L10 IrMn (P4/mmm) / PBEsol+SOC / density of states within about 0.4 eV of the Fermi level 1.084 states/eV per atom / largest spin moment on one atom 2.573 μB / largest orbital moment on one atom, in size 0.084 μB
MgZn3Zr4Rh4 (I4mm), -0.8% uniaxial strain along [001] / HSE12s / density of states within about 0.4 eV of the Fermi level 0.486 states/eV per atom / energy relative to the unstrained cell 0.367 meV/atom / uniaxial stress, positive in tension -1.002 GPa
SrCaCuGe$_2$Si (Fmmm) / r2SCAN / density of states within about 0.4 eV of the Fermi level 0.208 states/eV per atom
Fe$_4$PtPd$_2$Ni$_3$ intermetallic (P4mm) / optB86b-vdW / density of states within about 0.4 eV of the Fermi level 1.010 states/eV per atom / spin polarisation near the Fermi level -48.30 % / largest spin moment on one atom 2.811 μB
TcBr3 (Pmmn), neutral Tc vacancy, 32-atom cell / HSE06 (remark: doubtful: the run may have ended in a false, metastable or unconverged electronic or spin state) / density of states within about 0.4 eV of the Fermi level 0.564 states/eV per atom
chromium palladium nitride (Cr$_3$PdN) (Pm$\bar{3}$m), O-for-N substitution, 25% O / HISS (remark: not the ground state; doubtful) / density of states within about 0.4 eV of the Fermi level 0.300 states/eV per atom
Ta$_2$Nb$_2$Au intermetallic (C2/m) / WC / density of states within about 0.4 eV of the Fermi level 0.933 states/eV per atom
RuB2 (Pmmn), Ca substituting for Ru, 1 in 8 / TM / density of states within about 0.4 eV of the Fermi level 0.281 states/eV per atom
copper tin oxide (CuSn$_2$O$_3$) (P4mm), +1.5% uniaxial strain along [110] / OFR2 / density of states within about 0.4 eV of the Fermi level 0.275 states/eV per atom
L12 VRh$_3$, La-for-vanadium substitution, 1 in 8 / WC / density of states within about 0.4 eV of the Fermi level 0.784 states/eV per atom
MnGaSn intermetallic (I4/mmm), spins alternating (001) planes / r2SCAN / density of states within about 0.4 eV of the Fermi level 0.454 states/eV per atom / largest spin moment on one atom 3.587 μB / energy relative to the ferromagnetic start 0.38 meV per Mn atom
Rh2NiAl (P4/mmm) / PBEsol (remark: doubtful: the average over energy may be far from the value at the Fermi level itself, and can even change the other way) / density of states within about 0.4 eV of the Fermi level 1.004 states/eV per atom
Au7Al3 (P63mc), In substituting for Al, 1 in 12 / HSE06 / density of states within about 0.4 eV of the Fermi level 0.234 states/eV per atom
platinum nickel germanide (Pt$_3$Ni$_4$Ge$_4$) (P3m1) / PBEsol / density of states within about 0.4 eV of the Fermi level 0.470 states/eV per atom
ordered Ti$_{0.25}$Zr$_{0.75}$SSe (P3m1), on the lattice of TiW3S4Se4 / LDA / density of states within about 0.4 eV of the Fermi level 0.586 states/eV per atom
Zr$_5$Ga$_6$ intermetallic (Cmmm) / r2SCAN / density of states within about 0.4 eV of the Fermi level 0.507 states/eV per atom
V4GeSiN2 (P-6m2), neutral V vacancy (site 2 of 2), 32-atom cell / PBEsol / density of states within about 0.4 eV of the Fermi level 0.704 states/eV per atom
CrAu$_2$ intermetallic (I4/mmm) / PBEsol / density of states within about 0.4 eV of the Fermi level 0.693 states/eV per atom / largest spin moment on one atom 3.423 μB
YWO4 (C2/c) / r2SCAN / density of states within about 0.4 eV of the Fermi level 0.436 states/eV per atom
FeCo$_4$Pd$_3$Pt$_3$Cu (Pm) / PBEsol / density of states within about 0.4 eV of the Fermi level 1.066 states/eV per atom / spin polarisation near the Fermi level -59.04 % / largest spin moment on one atom 2.958 μB / energy of mixing from FeCo4Pt6Cu and FeCo4Pd6Cu in the Pmm2 structure -9.309 meV/atom
lutetium cobalt nickel silicide (Lu$_2$Co$_3$NiSi$_4$) (Ibam), Ibam order with 25% unlike pairs / HISS / density of states within about 0.4 eV of the Fermi level 0.257 states/eV per atom
magnesium platinum antimonide (Mg$_2$Pt$_9$Sb) (P4/mmm) / r2SCAN+SOC / density of states within about 0.4 eV of the Fermi level 0.587 states/eV per atom
Co5Cu (Pm) / PBEsol (remark: doubtful: it relaxed to a cell whose proportions differ from the given one's by over 8%) / density of states within about 0.4 eV of the Fermi level 0.927 states/eV per atom / spin polarisation near the Fermi level -53.24 % / largest spin moment on one atom 1.580 μB
hafnium tantalum silicide (HfTa$_2$Si$_2$) (P4/mbm) / HISS / density of states within about 0.4 eV of the Fermi level 0.189 states/eV per atom
barium gold germanide (BaAuGe) (P2$_1$3) / r2SCAN+SOC / density of states within about 0.4 eV of the Fermi level 0.460 states/eV per atom
CaIn$_2$Zn$_3$ intermetallic (P4/mmm) / r2SCAN+SOC (remark: doubtful) / density of states within about 0.4 eV of the Fermi level 0.335 states/eV per atom
ordered Hf$_{0.5}$Ti$_{0.5}$As$_{0.5}$P$_{0.5}$ (P6$_3$mc) / HSE06 / density of states within about 0.4 eV of the Fermi level 0.259 states/eV per atom
ordered Hf$_{0.75}$Ti$_{0.25}$TaSi (Amm2), -2% biaxial strain in the (001) plane / r2SCAN+SOC / density of states within about 0.4 eV of the Fermi level 0.506 states/eV per atom
mercury strontium bismuth arsenide (Hg$_4$SrBiAs) (R$\bar{3}$m), 2 + 2 superlattice / HSE06 / density of states within about 0.4 eV of the Fermi level 0.282 states/eV per atom
Zr$_5$Ru intermetallic (C2/m) / r2SCAN / density of states within about 0.4 eV of the Fermi level 1.085 states/eV per atom
nickel molybdenum germanide (Ni$_2$MoGe$_3$) (Pmc2$_1$), Bi-for-Ge substitution (next to 4 Mo and 2 Ni), 1 in 12 / PBEsol / density of states within about 0.4 eV of the Fermi level 0.355 states/eV per atom
Pd5AuSn3 (P63/mcm), at 7.5 GPa / LDA / density of states within about 0.4 eV of the Fermi level 0.330 states/eV per atom